{"compound": "HgGaAlTe4", "space_group": "I-4", "method": "r2SCAN+rVV10", "calculated band gap Eg [eV]": 1.52}